First-principles data

Formula & Space group & Method & Result \\
\hline
tetragonal Zr2TaRu5Si2 & P4/mbm & r2SCAN meta-GGA & interband ε2 (3 eV) 25; interband ε2 (5 eV) 16 \\
La4P3Se & Cmmm & r2SCAN+rVV10 & interband ε2 (0.5 eV) 1.6; interband ε2 (0.75 eV) 0.36; interband ε2 (1 eV) 0.19; interband ε2 (1.25 eV) 0.34; interband ε2 (1.5 eV) 1.3; interband ε2 (2 eV) 5.2 \\
tetragonal BaCuN & P42/mmc & r2SCAN meta-GGA & interband ε2 (3 eV) 4.7; interband ε2 (5 eV) 5.2 \\
tetragonal YTiPd6 & P4/mmm & r2SCAN meta-GGA & interband ε2 (3 eV) 27; interband ε2 (5 eV) 7.4 \\
orthorhombic Ta4Mn3Fe & Pmmm & r2SCAN meta-GGA & interband ε2 (3 eV) 28; interband ε2 (5 eV) 16 \\
ScHfRhPt & F-43m & r2SCAN meta-GGA & interband ε2 (0.5 eV) 21; interband ε2 (0.75 eV) 19; interband ε2 (1 eV) 8.9; interband ε2 (1.25 eV) 6.4; interband ε2 (1.5 eV) 10; interband ε2 (2 eV) 4.9 \\
trigonal Ce2AmO6 & P-3m1 & r2SCAN meta-GGA & interband ε2 (3 eV) 7.9; interband ε2 (5 eV) 4.4 \\
orthorhombic Mg5Pt & Cmcm & r2SCAN meta-GGA & interband ε2 (3 eV) 4.4; interband ε2 (5 eV) 1.9 \\